Simulation summary

## La2S3 (P-3m1)
DFT (PBEsol) results
cell volume V (5 atoms): 127.8 Å³

## BaSr₃Zn₂ (P4mm)
DFT (r2SCAN) results
cell volume V: 233.2 Å³
number of formula units Z: 1

## B₂SbAs (P4̄m2)
DFT (PBEsol) results
unit cell volume: 62.89 Å³
number of atoms in the cell: 4

## InGaAl2O6 (Cm)
DFT (PBE) results
unit cell volume (20 atoms): 231.7 Å³
volume per atom: 11.58 Å³